Simulation summary

MACE-MPA-0 (machine-learned potential) predicts that TaV2N (space group C2/m) has a conventional cell volume of 98.57 Å³ and a number of formula units Z of 2.
SevenNet-0+D3(BJ) (machine-learned potential) predicts that SnO2 (space group P3221) has a conventional cell volume (Z = 3) of 142.2 Å³.